Calculated properties

AgRbK2OI2 (I4mm) by DFT (PBEsol) => lowest zone-center optical phonon frequency (negative if imaginary) 15.78 cm-1, average high-frequency dielectric constant 3.393, isotropically averaged refractive index n(λ → ∞) 1.842, birefringence Δn (n_e − n_o) 0.111